DFT results

At the HSE06 level, NiAl (nickel monoaluminide) (space group Pmmn, No. 59) shows a volume of the unit cell of 49.13 Å³ and a number of atoms in the cell of 4.
At the PW91 level, B3 hafnium(III) nitride shows a volume of the unit cell of 118.3 Å³ and a number of formula units Z of 4.
According to rev-vdW-DF2, UAs2 (uranium diarsenide) (space group P4/nmm, No. 129) has a volume of the unit cell (Z = 2) of 125.6 Å³ and a volume per atom of 20.93 Å³.
At the LDA level, ScTiW4 (space group F-43m) shows a volume of the unit cell of 408.6 Å³ and a number of formula units Z of 4.